Computed values

[PBEsol] Hg2Zn3Se3Te2 in Cm: conventional cell volume = 539.3 Å³, number of formula units Z = 2
[r2SCAN] LaRhGa in P63/mmc: conventional cell volume (Z = 2) = 133.5 Å³